DFT results

Task: estimate the hybrid DFT (HSE06) result for LiCe5S8 (space group I-4, No. 82).
Answer: calculated VBM–CBM gap 2.77 eV

Task: estimate the hybrid DFT (HSE06) result for AuRhTe4 (space group C2/m).
Answer: calculated VBM–CBM gap 0.00 eV